- HfFe5S6 (space group #162): AM05 (remark: not the ground state; doubtful: it includes the strain energy of another functional's geometry) mixing energy relative to HfS and FeS in the P63/mmc structure 43.70 meV atom⁻¹